First-principles data

[r²SCAN] MgFeRu4Ga2 in P4/mmm: incompressibility = 203 GPa
[r²SCAN] NbGaMg2O6 in R3, rhombohedral: incompressibility = 169 GPa
[r2SCAN+rVV10] C16H10Cl4O6Zn in P-1, triclinic: incompressibility = 15 GPa
[PET-OMAD-S (machine-learned potential)] TiMoSi in Fmmm: incompressibility = 178 GPa
[r²SCAN] Al5Cu7Ti in Imm2, orthorhombic: incompressibility = 140 GPa
[r2SCAN+rVV10] V7Te12 in C2/m, monoclinic: incompressibility = 41 GPa
[r²SCAN] Ga4Ag3 in P-1, triclinic: incompressibility = 74 GPa
[r2SCAN+U] WMnBiO6 in Cc, monoclinic: incompressibility = 81 GPa
[r2SCAN+rVV10] Au2PbF8 in P-1, triclinic: incompressibility = 37 GPa
[r²SCAN] PbAgTm in P-62m, hexagonal: incompressibility = 76 GPa
[r²SCAN] L12 TiIr3 in Pm-3m: incompressibility = 320 GPa
[r²SCAN] Ta2Ba3O8 in R-3m, rhombohedral: incompressibility = 75 GPa
[r²SCAN] Pt4Pd4Co in I4/mmm, tetragonal: incompressibility = 217 GPa
[r²SCAN] Sc6Co2Pt in Immm: incompressibility = 88 GPa
[r²SCAN] B (boron) in C2, monoclinic, without spin polarization: incompressibility = 205 GPa [lab value: B (phase not stated): bulk modulus = 178 GPa (measurement temperature between 1 and 300 K)]
[r2SCAN+U] ReMnSr2O6 double perovskite: incompressibility = 137 GPa